Calculations on p-type conduction in orthorhombic GaNb₃O₉ (space group Pmc2₁, no. 26) with r2SCAN + spin-orbit coupling yield a largest ratio of power factor to scattering time at 300 K of 14 ×10¹⁰ W/(m K² s), a largest ratio of power factor to scattering time at 600 K of 20 ×10¹⁰ W/(m K² s) and a largest ratio of power factor to scattering time at 900 K of 23 ×10¹⁰ W/(m K² s). Calculations on interstitial H at the PtSi(001)/Si(001) interface (0.84×10¹⁴ atoms/cm²) with r2SCAN (remark: another sort of site lies lower; an idealized interface; this method failed its lab check) yield an interstitial site energy in the bulk-like region of Si, referenced to the main interfacial site of 1.54 eV, an energy difference, interfacial interstitial minus principal interface site of 0.00 eV, an energy of an interstitial in bulk PtSi relative to the main interface site of 1.44 eV, a dopant energy on the Pt sublattice deep inside PtSi, relative to the primary interface site of 0.71 eV and a dopant energy on the Si sublattice deep inside PtSi, relative to the primary interface site of 0.67 eV. With r2SCAN+rVV10 with HSE06 band edges, we obtain for an aluminum-on-magnesium substitution in orthorhombic Ca₂MgAs₂ (space group Cmc2₁, no. 36) a (+/0) defect level above the top of the valence band of 1.87 eV and a (+/0) defect level below the bottom of the conduction band of 0.02 eV. Calculations on electrons in AgBiSeS (space group P63mc) with r2SCAN + spin-orbit coupling (remark: The undoped crystal's own electrons and holes change the coefficient by 10 μV/K or more up to 10¹⁸ per cm³ at 600 K and up to 10¹⁹ at 900 K, and the second set's often at heavier doping and lower temperature too. Those values hang on the gap, and on giving electrons and holes the same relaxation time. r2SCAN usually makes a gap too narrow. HSE06 gives these bands a gap of 0.85 eV) yield a thermopower S with 1e+18 carriers/cm³ at 300 K of -346 μV/K, a thermopower S with 1e+19 carriers/cm³ at 300 K of -166 μV/K and a thermopower S with 1e+20 carriers/cm³ at 300 K of -61 μV/K. With r2SCAN, we obtain for tetragonal MnFe₂Rh₉ (space group P4/mmm, no. 123) a magnetization of 0.35 T and a spin polarization at EF of -19 %. Calculations on tetragonal PrB₂C₂ (space group P4/mbm, no. 127) with r2SCAN yield a superconducting gap parameter Δ without local 4f moments of 0.15 meV, a relative width of the SC gap distribution (4f moments ignored) of 43 %, a London magnetic penetration depth with 4f moments neglected of 46 nm, a superconducting ξ with 4f magnetism excluded of 770 nm, an electronic specific heat coefficient γ including electron-phonon enhancement of 3.1 mJ/(K² mol of formula units) and a N(EF) for both spins of 0.19 per eV per atom. Calculations on an antimony interstitial in orthorhombic GaAl₄Sb₅ (space group Imm2, no. 44) with r2SCAN+rVV10 with HSE06 band edges yield a (+/0) defect level above the top of the valence band of 0.62 eV, a (+/0) defect level below the bottom of the conduction band of 0.98 eV, a (0/−) defect level above the top of the valence band of 0.80 eV and a (0/−) defect level below the bottom of the conduction band of 0.80 eV. Calculations on rhombohedral Ba₃LaIrO₆ (space group R-3c, no. 167) (calculated at 300 K) with r2SCAN yield an a-axis lattice thermal conductivity of 3.6 W/mK, a κ_lat (b axis) of 3.6 W/mK and a κ_lat (c axis) of 5.4 W/mK.